Simulation summary

Q: What does DFT-PBEsol give for P2PbSi (P3m1)?
A: The volume of the unit cell (Z = 1) is 104.4 Å³.

Q: What does DFT (LDA) give for Ga3Hf3Nb2 (P63/mcm)?
A: The volume of the unit cell is 279.8 Å³, the number of atoms in the cell is 16 and the volume per atom is 17.49 Å³.

Task: estimate the r2SCAN+rVV10 result for La4Sn3 (I-43d).
Answer: volume of the unit cell (Z = 4) 939.1 Å³

Task: estimate the DFT (LDA) result for CdHg2La (Fm-3m).
Answer: volume of the unit cell 379.7 Å³ and number of formula units Z 4